First-principles data

| formula | space group | functional | ΔEf [eV/atom] | experimental value |
|---|---|---|---|---|
| LiMnCrSe2 | P-4m2 | r2SCAN | -0.87 | - |
| NiNp | Fd-3m | r2SCAN | -0.27 | - |
| K2RbF7 | C2/m | r2SCAN+rVV10 | -1.86 | - |
| Fe4Ba3O8Br2 | R-3 | PBE | -1.93 | - |
| Re6Ba16O37 | C2/m | r2SCAN | -2.63 | - |
| NbNS4 | P-1 | r2SCAN+rVV10 | -0.61 | - |
| GaLiRb2F6 | Fm-3m | PBE | -2.80 | - |
| Co2Ni3Be | P4/mmm | r2SCAN | -0.14 | - |
| Sn2Cs3Br7 | I4/mmm | r2SCAN+rVV10 | -1.47 | - |
| CsIrO2 | R-3m | r2SCAN+rVV10 | -1.02 | - |
| GaBP2 | P3m1 | PBEsol+D3 | -0.14 | - |
| α-iron disilicide | - | r2SCAN | -0.21 | formation enthalpy -77.8 kJ/mol (tetragonal) |